Simulation summary

rhombohedral Ba2La2NiW2O12 [R-3m]; r²SCAN+U; electron density of states mass 8.1 m_e; effective density of conduction states at 300 K 5.8e+20 per cm³; distance to the next conduction band of its spin 0.08 eV; distance to the conduction bottom of the other spin 0.01 eV; hole mass 2.1 m_e; hole density of states mass 5.5 m_e